{"formula": "H2 Mn1 O7 P2", "sg": "C2/c", "xc": "r2SCAN+U", "formation energy from the elements [eV atom⁻¹]": -2.12}
{"formula": "Sr5Pd4", "sg": "C2/m", "xc": "DFT (r2SCAN)", "formation energy from the elements [eV atom⁻¹]": -0.55}
{"formula": "Y3CBi", "sg": "Cmmm", "xc": "DFT (r2SCAN)", "formation energy from the elements [eV atom⁻¹]": -0.71}
{"formula": "Al3 As2 Ga3 N4", "sg": "P3m1", "xc": "DFT (PBEsol)", "formation energy from the elements [eV atom⁻¹]": -0.54}
{"formula": "MgHgZn2Te4 (magnesium mercury zinc telluride)", "sg": "I-42m", "xc": "SevenNet-0 (machine-learned potential)", "formation energy from the elements [eV atom⁻¹]": -0.51}
{"formula": "Bi6MgNb3O18 (bismuth magnesium niobium oxide)", "sg": "P1", "xc": "DFT (r2SCAN)", "formation energy from the elements [eV atom⁻¹]": -2.02}
{"formula": "Ge1 K2 O9 Si3", "sg": "P63/m", "xc": "DFT (r2SCAN)", "formation energy from the elements [eV atom⁻¹]": -2.66}
{"formula": "TaNbFe2Ni4", "sg": "P4/mmm", "case": "1 + 1 superlattice", "xc": "OFR2", "remark": "doubtful: it includes the strain energy of another functional's geometry", "formation energy from the elements [eV atom⁻¹]": -0.20}
{"formula": "Ti3Co2Pt intermetallic", "sg": "P4/mmm", "xc": "DFT (r2SCAN)", "formation energy from the elements [eV atom⁻¹]": -0.56}
{"formula": "Li2MgPb", "sg": "Fm-3m", "xc": "DFT (r2SCAN)", "formation energy from the elements [eV atom⁻¹]": -0.31}
{"formula": "CsInI2 (cesium indium iodide)", "sg": "C2/c", "xc": "PET-OMat-S (machine-learned potential)", "formation energy from the elements [eV atom⁻¹]": -1.12}
{"formula": "Mn7 S10 Sb2", "sg": "C2/m", "xc": "r2SCAN+rVV10", "formation energy from the elements [eV atom⁻¹]": -0.85}
{"formula": "LuTiSi (lutetium titanium silicide)", "sg": "P4/nmm", "xc": "DFT (PBEsol)", "formation energy from the elements [eV atom⁻¹]": -0.71}
{"formula": "Sr2CoO3 (strontium cobalt oxide)", "sg": "Immm", "xc": "hybrid DFT (HSE06)", "formation energy from the elements [eV atom⁻¹]": -2.32}
{"formula": "BaPdInSi2 (barium palladium indium silicide)", "sg": "I4mm", "xc": "SG4", "formation energy from the elements [eV atom⁻¹]": -0.51}
{"formula": "La3Pd2Zn9 intermetallic", "sg": "Immm", "xc": "DFT (r2SCAN)", "formation energy from the elements [eV atom⁻¹]": -0.47}
{"formula": "Ca3Pd4Bi2 intermetallic", "sg": "C2/m", "xc": "DFT (r2SCAN)", "formation energy from the elements [eV atom⁻¹]": -0.71}
{"formula": "MgIn6Bi2 intermetallic", "sg": "C2/c", "xc": "r2SCAN+rVV10", "formation energy from the elements [eV atom⁻¹]": 0.00}
{"formula": "C4H16Br6N2Sn", "sg": "Pnnm", "xc": "r2SCAN+rVV10", "formation energy from the elements [eV atom⁻¹]": -0.42}
{"formula": "KSnH", "sg": "P21/m", "xc": "BEEF-vdW", "formation energy from the elements [eV atom⁻¹]": -0.20}
{"formula": "Cd4Au4In3Sn intermetallic", "sg": "P-43m", "xc": "MS-PBEl", "formation energy from the elements [eV atom⁻¹]": -0.26}
{"formula": "Pd3Pt3In intermetallic", "sg": "P63/m", "xc": "DFT (r2SCAN)", "formation energy from the elements [eV atom⁻¹]": -0.21}
{"formula": "Pt2CuIn intermetallic", "sg": "I4/mmm", "xc": "DFT (r2SCAN)", "formation energy from the elements [eV atom⁻¹]": -0.44}
{"formula": "Al1 Ga2 P1 Sb2", "sg": "P3m1", "xc": "MS-PBEl", "formation energy from the elements [eV atom⁻¹]": -0.17}